Simulation summary

Task: estimate the r2SCAN + SOC result for Sr2Sn(Se4)(OH)6·6H2O (space group P-1) (remark: The undoped crystal's own electrons and holes change the coefficient by 10 μV/K or more up to 10¹⁸ per cm³ at 600 K and up to 10¹⁹ at 900 K, and the second set's often at heavier doping and lower temperature too. Those values, of which some even have their sign reversed, hang on the gap, and on giving electrons and holes the same relaxation time. r2SCAN usually makes a gap too narrow. HSE06 gives these bands a gap of 1.45 eV).
Answer: thermopower S (undoped, best-conducting direction, 600 K) -686 μV K⁻¹, thermopower S (undoped, best-conducting direction, 900 K) -508 μV K⁻¹, intrinsic S at T = 600 K along the principal axis with the second-largest σ -11 μV K⁻¹, intrinsic S at T = 900 K along the principal axis with the second-largest σ 67 μV K⁻¹, undoped Seebeck coefficient along the third-best conducting direction at 600 K 847 μV K⁻¹ and undoped Seebeck coefficient along the third-best conducting direction at 900 K 624 μV K⁻¹

Q: What does HSE06 + SOC give for the strontium aluminum germanide Sr3Al2Ge4 (space group C2/m)?
A: The Seebeck coefficient S of the undoped material at 300 K is 2 μV K⁻¹, the Seebeck coefficient S of the undoped material at 600 K is -7 μV K⁻¹ and the Seebeck coefficient S of the undoped material at 900 K is -16 μV K⁻¹.

Q: What does r2SCAN + SOC give for the lithium strontium germanide LiSr2Ge3 (space group Fmmm) (remark: The undoped crystal's own electrons and holes change the coefficient by 10 μV/K or more up to 10²⁰ per cm³ at 300 K, up to 10²¹ at 600 K and up to 10²¹ at 900 K, and the second set's often at heavier doping and lower temperature too. Those values, of which some even have their sign reversed, hang on the overlap, and on giving electrons and holes the same relaxation time. r2SCAN can close a real gap. HSE06 gives these bands no gap)?
A: The undoped thermopower at 300 K with ∇T along c is -50 μV K⁻¹, the undoped thermopower at 600 K with ∇T along c is -99 μV K⁻¹ and the undoped thermopower at 900 K with ∇T along c is -129 μV K⁻¹.

Task: estimate the r2SCAN + SOC result for ThRh2B2C (space group I4/mmm) (remark: The undoped crystal's own electrons and holes change the coefficient by 10 μV/K or more up to 10²¹ per cm³ at 300 K, up to 10²¹ at 600 K and up to 10²¹ at 900 K, and the second set's often at heavier doping and lower temperature too. Those values, of which some even have their sign reversed, hang on the overlap, and on giving electrons and holes the same relaxation time. r2SCAN can close a real gap).
Answer: intrinsic Seebeck coefficient along the a axis at 300 K 4 μV K⁻¹, intrinsic Seebeck coefficient along the a axis at 600 K 2 μV K⁻¹, intrinsic Seebeck coefficient along the a axis at 900 K 2 μV K⁻¹, undoped thermopower at 300 K with ∇T along c -3 μV K⁻¹, undoped thermopower at 600 K with ∇T along c -7 μV K⁻¹ and undoped thermopower at 900 K with ∇T along c -10 μV K⁻¹

Q: What does r2SCAN + SOC give for the ytterbium copper antimonide YbCuSb (space group P6_3/mmc) (remark: The undoped crystal's own electrons and holes change the coefficient by 10 μV/K or more up to 10²¹ per cm³ at 300 K, up to 10²¹ at 600 K and up to 10²¹ at 900 K, and the second set's often at heavier doping and lower temperature too. Those values, of which some even have their sign reversed, hang on the overlap, and on giving electrons and holes the same relaxation time. r2SCAN can close a real gap)?
A: The Seebeck coefficient S of the undoped material at 300 K is -53 μV K⁻¹, the Seebeck coefficient S of the undoped material at 600 K is -71 μV K⁻¹ and the Seebeck coefficient S of the undoped material at 900 K is -80 μV K⁻¹.

Q: What does HSE06 + SOC give for NaCl-type YBi?
A: The Seebeck coefficient S of the undoped material at 300 K is -7 μV K⁻¹, the Seebeck coefficient S of the undoped material at 600 K is -13 μV K⁻¹ and the Seebeck coefficient S of the undoped material at 900 K is -19 μV K⁻¹.

Task: estimate the r2SCAN + SOC result for Ca3GeO (space group Pnma) (remark: The undoped crystal's own electrons and holes change the coefficient by 10 μV/K or more up to 10¹⁸ per cm³ at 600 K and up to 10¹⁹ at 900 K, and the second set's often at heavier doping and lower temperature too. Those values hang on the gap, and on giving electrons and holes the same relaxation time. r2SCAN usually makes a gap too narrow. HSE06 gives these bands a gap of 0.65 eV).
Answer: undoped thermopower at 600 K with ∇T along c 19 μV K⁻¹ and undoped thermopower at 900 K with ∇T along c 33 μV K⁻¹

Q: What does r2SCAN + SOC give for BiRhTeO6 (space group P-31c) (remark: The undoped crystal's own electrons and holes change the coefficient by 10 μV/K or more up to 10¹⁸ per cm³ at 900 K, and the second set's often at heavier doping and lower temperature too. Those values hang on the gap, and on giving electrons and holes the same relaxation time. r2SCAN usually makes a gap too narrow. HSE06 gives these bands a gap of 2.36 eV)?
A: The intrinsic Seebeck coefficient along the a axis at 600 K is -561 μV K⁻¹, the intrinsic Seebeck coefficient along the a axis at 900 K is -394 μV K⁻¹, the undoped thermopower at 600 K with ∇T along c is -541 μV K⁻¹ and the undoped thermopower at 900 K with ∇T along c is -469 μV K⁻¹.

Task: estimate the HSE06 + SOC result for Cd4TeSe3 (space group Pmm2).
Answer: intrinsic Seebeck coefficient along the a axis at 600 K -330 μV K⁻¹, intrinsic Seebeck coefficient along the a axis at 900 K -237 μV K⁻¹, thermopower S (undoped, b direction, 600 K) -979 μV K⁻¹, thermopower S (undoped, b direction, 900 K) -655 μV K⁻¹, undoped thermopower at 600 K with ∇T along c -816 μV K⁻¹ and undoped thermopower at 900 K with ∇T along c -549 μV K⁻¹

Q: What does r2SCAN + SOC give for the sodium samarium telluride NaSmTe2 (space group R-3m) (remark: The undoped crystal's own electrons and holes change the coefficient by 10 μV/K or more up to 10¹⁸ per cm³ at 900 K, and the second set's often at heavier doping and lower temperature too. Those values hang on the gap, and on giving electrons and holes the same relaxation time. r2SCAN usually makes a gap too narrow. In the DFT code and without spin-orbit coupling, HSE06 gives these bands a gap of 1.72 eV)?
A: The intrinsic Seebeck coefficient along the a axis at 600 K is -84 μV K⁻¹, the intrinsic Seebeck coefficient along the a axis at 900 K is -113 μV K⁻¹, the undoped thermopower at 600 K with ∇T along c is -386 μV K⁻¹ and the undoped thermopower at 900 K with ∇T along c is -222 μV K⁻¹.

Q: What does r2SCAN + SOC give for ScSbSe3 (space group R3m) (remark: The undoped crystal's own electrons and holes change the coefficient by 10 μV/K or more up to 10¹⁸ per cm³ at 900 K, and the second set's often at heavier doping and lower temperature too. Those values hang on the gap, and on giving electrons and holes the same relaxation time. r2SCAN usually makes a gap too narrow. HSE06 gives these bands a gap of 0.98 eV)?
A: The Seebeck coefficient S of the undoped material at 600 K is 162 μV K⁻¹ and the Seebeck coefficient S of the undoped material at 900 K is 137 μV K⁻¹.

Task: estimate the r2SCAN + SOC result for KC3O4N3 (space group C2/m) (remark: The undoped crystal's own electrons and holes change the coefficient by 10 μV/K or more up to 10¹⁸ per cm³ at 900 K, and the second set's often at heavier doping and lower temperature too. Those values hang on the gap, and on giving electrons and holes the same relaxation time. r2SCAN usually makes a gap too narrow. HSE06 gives these bands a gap of 1.61 eV).
Answer: Seebeck coefficient S of the undoped material at 600 K 128 μV K⁻¹ and Seebeck coefficient S of the undoped material at 900 K 112 μV K⁻¹

Q: What does r2SCAN + SOC give for the cesium copper zirconium selenide CsCuZrSe3 (space group Cmcm) (remark: The undoped crystal's own electrons and holes change the coefficient by 10 μV/K or more up to 10¹⁹ per cm³ at 600 K and up to 10¹⁹ at 900 K, and the second set's often at heavier doping and lower temperature too. Those values hang on the gap, and on giving electrons and holes the same relaxation time. r2SCAN usually makes a gap too narrow. HSE06 gives these bands a gap of 0.95 eV)?
A: The undoped thermopower at 300 K with ∇T along c is 858 μV K⁻¹, the undoped thermopower at 600 K with ∇T along c is 501 μV K⁻¹ and the undoped thermopower at 900 K with ∇T along c is 369 μV K⁻¹.

Q: What does r2SCAN + SOC give for Li4Pt3Si (space group R32) (remark: The undoped crystal's own electrons and holes change the coefficient by 10 μV/K or more up to 10²¹ per cm³ at 300 K, up to 10²¹ at 600 K and up to 10²¹ at 900 K, and the second set's often at heavier doping and lower temperature too. Those values hang on the overlap, and on giving electrons and holes the same relaxation time. HSE06 gives these bands no gap)?
A: The intrinsic Seebeck coefficient along the a axis at 300 K is 0 μV K⁻¹, the intrinsic Seebeck coefficient along the a axis at 600 K is 2 μV K⁻¹, the intrinsic Seebeck coefficient along the a axis at 900 K is 2 μV K⁻¹, the undoped thermopower at 300 K with ∇T along c is 0 μV K⁻¹, the undoped thermopower at 600 K with ∇T along c is 1 μV K⁻¹ and the undoped thermopower at 900 K with ∇T along c is 3 μV K⁻¹.

Task: estimate the r2SCAN + SOC result for YAsTe (space group Pnma) (remark: The undoped crystal's own electrons and holes change the coefficient by 10 μV/K or more up to 10²¹ per cm³ at 300 K, up to 10²¹ at 600 K and up to 10²¹ at 900 K, and the second set's often at heavier doping and lower temperature too. Those values, of which some even have their sign reversed, hang on the overlap, and on giving electrons and holes the same relaxation time. r2SCAN can close a real gap. HSE06 gives these bands no gap).
Answer: Seebeck coefficient S of the undoped material at 300 K -5 μV K⁻¹, Seebeck coefficient S of the undoped material at 600 K -23 μV K⁻¹ and Seebeck coefficient S of the undoped material at 900 K -39 μV K⁻¹

Task: estimate the r2SCAN + SOC result for iridarsenite (IrAs2) (remark: The undoped crystal's own electrons and holes change the coefficient by 10 μV/K or more up to 10¹⁸ per cm³ at 900 K, and the second set's often at heavier doping and lower temperature too. Those values hang on the gap, and on giving electrons and holes the same relaxation time. r2SCAN usually makes a gap too narrow. HSE06 gives these bands a gap of 1.28 eV).
Answer: thermopower S (undoped, best-conducting direction, 600 K) 326 μV K⁻¹, thermopower S (undoped, best-conducting direction, 900 K) 203 μV K⁻¹, intrinsic S at T = 600 K along the principal axis with the second-largest σ 380 μV K⁻¹, intrinsic S at T = 900 K along the principal axis with the second-largest σ 278 μV K⁻¹, undoped Seebeck coefficient along the third-best conducting direction at 600 K 470 μV K⁻¹ and undoped Seebeck coefficient along the third-best conducting direction at 900 K 300 μV K⁻¹

Q: What does HSE06 + SOC give for the calcium zinc phosphide Ca2ZnP2 (space group Cmc2_1)?
A: The intrinsic Seebeck coefficient along the a axis at 900 K is -536 μV K⁻¹, the thermopower S (undoped, b direction, 900 K) is 328 μV K⁻¹ and the undoped thermopower at 900 K with ∇T along c is -108 μV K⁻¹.

Task: estimate the r2SCAN + SOC result for Sr2Cu2ZnO2Se2 (space group I4/mmm) (remark: The undoped crystal's own electrons and holes change the coefficient by 10 μV/K or more up to 10¹⁸ per cm³ at 900 K, and the second set's often at heavier doping and lower temperature too. Those values hang on the gap, and on giving electrons and holes the same relaxation time. r2SCAN usually makes a gap too narrow. HSE06 gives these bands a gap of 1.86 eV).
Answer: intrinsic Seebeck coefficient along the a axis at 600 K -553 μV K⁻¹, intrinsic Seebeck coefficient along the a axis at 900 K -354 μV K⁻¹, undoped thermopower at 600 K with ∇T along c -968 μV K⁻¹ and undoped thermopower at 900 K with ∇T along c -659 μV K⁻¹

Task: estimate the r2SCAN + SOC result for laitakarite (Bi4Se3) (remark: The undoped crystal's own electrons and holes change the coefficient by 10 μV/K or more up to 10²⁰ per cm³ at 300 K, up to 10²⁰ at 600 K and up to 10²¹ at 900 K, and the second set's often at heavier doping and lower temperature too. Those values, of which some even have their sign reversed, hang on the overlap, and on giving electrons and holes the same relaxation time. r2SCAN can close a real gap. HSE06 gives these bands no gap).
Answer: intrinsic Seebeck coefficient along the a axis at 300 K -43 μV K⁻¹, intrinsic Seebeck coefficient along the a axis at 600 K -65 μV K⁻¹, intrinsic Seebeck coefficient along the a axis at 900 K -63 μV K⁻¹, undoped thermopower at 300 K with ∇T along c -79 μV K⁻¹, undoped thermopower at 600 K with ∇T along c -127 μV K⁻¹ and undoped thermopower at 900 K with ∇T along c -132 μV K⁻¹

Q: What does r2SCAN + SOC give for MgHgSe2 (space group Pmn21) (remark: The undoped crystal's own electrons and holes change the coefficient by 10 μV/K or more up to 10¹⁸ per cm³ at 900 K, and the second set's often at heavier doping and lower temperature too. Those values hang on the gap, and on giving electrons and holes the same relaxation time. r2SCAN usually makes a gap too narrow. HSE06 gives these bands a gap of 1.31 eV)?
A: The Seebeck coefficient S of the undoped material at 600 K is -446 μV K⁻¹ and the Seebeck coefficient S of the undoped material at 900 K is -312 μV K⁻¹.

Task: estimate the r2SCAN + SOC result for AgAuP3 (space group C2/m) (remark: The undoped crystal's own electrons and holes change the coefficient by 10 μV/K or more up to 10¹⁸ per cm³ at 300 K, up to 10¹⁹ at 600 K and up to 10²⁰ at 900 K, and the second set's often at heavier doping and lower temperature too. Those values, of which some even have their sign reversed, hang on the gap, and on giving electrons and holes the same relaxation time. r2SCAN usually makes a gap too narrow. HSE06 gives these bands a gap of 0.56 eV).
Answer: Seebeck coefficient S of the undoped material at 300 K -129 μV K⁻¹, Seebeck coefficient S of the undoped material at 600 K -90 μV K⁻¹ and Seebeck coefficient S of the undoped material at 900 K -84 μV K⁻¹

Q: What does r2SCAN + SOC give for Y4Te2SeS4 (space group C2/m)?
A: The thermopower S (undoped, best-conducting direction, 900 K) is -993 μV K⁻¹, the intrinsic S at T = 900 K along the principal axis with the second-largest σ is 563 μV K⁻¹ and the undoped Seebeck coefficient along the third-best conducting direction at 900 K is 286 μV K⁻¹.

Task: estimate the r2SCAN + SOC result for Mg2Cd3TeS4 (space group I-4m2).
Answer: intrinsic Seebeck coefficient along the a axis at 900 K -191 μV K⁻¹ and undoped thermopower at 900 K with ∇T along c -796 μV K⁻¹

Task: estimate the r2SCAN + SOC result for Ca2MgBi2 (space group Cmc21) (remark: The undoped crystal's own electrons and holes change the coefficient by 10 μV/K or more up to 10¹⁸ per cm³ at 300 K, up to 10¹⁹ at 600 K and up to 10¹⁹ at 900 K, and the second set's often at heavier doping and lower temperature too. Those values, of which some even have their sign reversed, hang on the gap, and on giving electrons and holes the same relaxation time. r2SCAN usually makes a gap too narrow. HSE06 gives these bands a gap of 0.20 eV).
Answer: undoped thermopower at 300 K with ∇T along c 297 μV K⁻¹, undoped thermopower at 600 K with ∇T along c 183 μV K⁻¹ and undoped thermopower at 900 K with ∇T along c 142 μV K⁻¹

Task: estimate the HSE06 + SOC result for Sb2Te3 (space group P-3m1).
Answer: Seebeck coefficient S of the undoped material at 300 K -48 μV K⁻¹, Seebeck coefficient S of the undoped material at 600 K -21 μV K⁻¹ and Seebeck coefficient S of the undoped material at 900 K -10 μV K⁻¹

Q: What does r2SCAN + SOC give for the holmium iridium silicide HoIrSi3 (space group I4mm) (remark: The undoped crystal's own electrons and holes change the coefficient by 10 μV/K or more up to 10²¹ per cm³ at 300 K, up to 10²¹ at 600 K and up to 10²¹ at 900 K, and the second set's often at heavier doping and lower temperature too. Those values hang on the overlap, and on giving electrons and holes the same relaxation time. In the DFT code and without spin-orbit coupling, HSE06 gives these bands no gap)?
A: The intrinsic Seebeck coefficient along the a axis at 300 K is 1 μV K⁻¹, the intrinsic Seebeck coefficient along the a axis at 600 K is 1 μV K⁻¹, the intrinsic Seebeck coefficient along the a axis at 900 K is 1 μV K⁻¹, the undoped thermopower at 300 K with ∇T along c is 4 μV K⁻¹, the undoped thermopower at 600 K with ∇T along c is 7 μV K⁻¹ and the undoped thermopower at 900 K with ∇T along c is 11 μV K⁻¹.

Task: estimate the HSE06 + SOC result for BaInAsO (space group Pmc2_1).
Answer: intrinsic Seebeck coefficient along the a axis at 600 K -896 μV K⁻¹, intrinsic Seebeck coefficient along the a axis at 900 K -646 μV K⁻¹, thermopower S (undoped, b direction, 600 K) -861 μV K⁻¹, thermopower S (undoped, b direction, 900 K) -637 μV K⁻¹, undoped thermopower at 600 K with ∇T along c 652 μV K⁻¹ and undoped thermopower at 900 K with ∇T along c 504 μV K⁻¹

Q: What does r2SCAN + SOC give for the indium telluride In7Te10 (space group R32) (remark: The undoped crystal's own electrons and holes change the coefficient by 10 μV/K or more up to 10¹⁸ per cm³ at 900 K, and the second set's often at heavier doping and lower temperature too. Those values hang on the gap, and on giving electrons and holes the same relaxation time. r2SCAN usually makes a gap too narrow. In the DFT code and without spin-orbit coupling, HSE06 gives these bands a gap of 1.72 eV)?
A: The intrinsic Seebeck coefficient along the a axis at 600 K is -331 μV K⁻¹, the intrinsic Seebeck coefficient along the a axis at 900 K is -201 μV K⁻¹, the undoped thermopower at 600 K with ∇T along c is -367 μV K⁻¹ and the undoped thermopower at 900 K with ∇T along c is -265 μV K⁻¹.

Task: estimate the HSE06 + SOC result for Ag6SiO4(SeO4) (space group I4_1/amd).
Answer: intrinsic Seebeck coefficient along the a axis at 600 K -258 μV K⁻¹, intrinsic Seebeck coefficient along the a axis at 900 K -236 μV K⁻¹, undoped thermopower at 600 K with ∇T along c -408 μV K⁻¹ and undoped thermopower at 900 K with ∇T along c -329 μV K⁻¹

Q: What does HSE06 + SOC give for chalcopyrite AgInSe2 (space group I-42d)?
A: The Seebeck coefficient S of the undoped material at 600 K is -557 μV K⁻¹ and the Seebeck coefficient S of the undoped material at 900 K is -378 μV K⁻¹.

Q: What does r2SCAN + SOC give for SrIr2B2 (space group Fddd) (remark: The undoped crystal's own electrons and holes change the coefficient by 10 μV/K or more up to 10²¹ per cm³ at 300 K, up to 10²¹ at 600 K and up to 10²¹ at 900 K, and the second set's often at heavier doping and lower temperature too. Those values hang on the overlap, and on giving electrons and holes the same relaxation time. r2SCAN can close a real gap. HSE06 gives these bands no gap)?
A: The Seebeck coefficient S of the undoped material at 300 K is 17 μV K⁻¹, the Seebeck coefficient S of the undoped material at 600 K is 30 μV K⁻¹ and the Seebeck coefficient S of the undoped material at 900 K is 33 μV K⁻¹.

Task: estimate the r2SCAN + SOC result for the barium magnesium germanide BaMg2Ge2 (space group I4/mmm) (remark: The undoped crystal's own electrons and holes change the coefficient by 10 μV/K or more up to 10²⁰ per cm³ at 300 K, up to 10²¹ at 600 K and up to 10²¹ at 900 K, and the second set's often at heavier doping and lower temperature too. Those values, of which some even have their sign reversed, hang on the overlap, and on giving electrons and holes the same relaxation time. r2SCAN can close a real gap. HSE06 gives these bands no gap).
Answer: intrinsic Seebeck coefficient along the a axis at 300 K 9 μV K⁻¹, intrinsic Seebeck coefficient along the a axis at 600 K 13 μV K⁻¹, intrinsic Seebeck coefficient along the a axis at 900 K 17 μV K⁻¹, undoped thermopower at 300 K with ∇T along c -20 μV K⁻¹, undoped thermopower at 600 K with ∇T along c -61 μV K⁻¹ and undoped thermopower at 900 K with ∇T along c -96 μV K⁻¹